With DFT-r2SCAN, we obtain for Ca₄GeAs (P4/mmm, tetragonal) (cell parameters taken from Ca₄SnAs) a ρ × λ parallel to the c axis of 26.89 10⁻¹⁶ Ω m².
With DFT-PBEsol, we obtain for Al₂Cu₃Ge (R3̄m, rhombohedral) a ρ × λ parallel to the c axis of 8.779 10⁻¹⁶ Ω m².
With DFT-PBEsol, we obtain for BaZn₂Ge₂ (I4/mmm, tetragonal) a ρ × λ parallel to the c axis of 43.90 10⁻¹⁶ Ω m².
Calculations on LaAgCuIn₃ (P6̄m2, hexagonal) with DFT-r2SCAN yield a ρ × λ parallel to the c axis of 20.00 10⁻¹⁶ Ω m².